Simulation summary

ZnSiAs2 (Pna21) by GGA-PBEsol => unit cell volume 340.7 Å³, number of formula units Z 4
Er2Ti6Fe7In15 (C2) by GGA-PBE => unit cell volume 1136 Å³, number of atoms in the cell 60